Calculated properties

crystal, symmetry, case, theory, result, experiment
orthorhombic Ba2Pd2Ga, Fdd2, -, r2SCAN meta-GGA, 400–700 nm absorption cross section per volume of a sphere in water in the small-particle limit 24 μm²/μm³; 700–1350 nm absorption cross section per volume of a sphere in water in the small-particle limit 6.2 μm²/μm³, -
monoclinic ordered Sn0.5Ge0.5Se, C2/m, +2% uniaxial strain along [0001], GGA-PBEsol, V/N 23.9 Å3/atom, -
cubic BaSnO3, Pm-3m, on the r2SCAN structure, PBE0, calculated electronic band gap 3.23 eV, band gap 3.1 eV (perovskite)
orthorhombic WO(P2O7), Pnma, CB electrons, HSE06 + spin-orbit coupling, peak thermoelectric power factor per relaxation time at 300 K 31 ×10¹⁰ W/(m K² s); peak thermoelectric power factor per relaxation time at 600 K 46 ×10¹⁰ W/(m K² s); peak thermoelectric power factor per relaxation time at 900 K 53 ×10¹⁰ W/(m K² s), -
monoclinic PdPt2Ge4, C2/m, -, r2SCAN meta-GGA, orbital-resolved DOS at E_F for Pd 4d (eV⁻¹ per Pd atom) 0.19; orbital-resolved DOS at E_F for Pt 5d (eV⁻¹ per Pt atom) 0.20; orbital-resolved DOS at E_F for Ge 4s (eV⁻¹ per Ge atom) 0.061; orbital-resolved DOS at E_F for Ge 4p (eV⁻¹ per Ge atom) 0.29, -
orthorhombic Sc4GeS2, Cmcm, "(001) face, terminated by a half layer of ScGe, with Sc beneath", r2SCAN meta-GGA, direction-averaged surface stress (tensile positive) 0.6 N/m, -
Lu0.875Y0.125VO3, Pnma, random alloy, r2SCAN+U, mean abs. μ_spin in V spheres 1.52 Bohr magnetons, -
triclinic CsAg2IrCl8, P-1, -, r2SCAN+rVV10, density of electronic states at ε_F 0.41 per eV per atom, -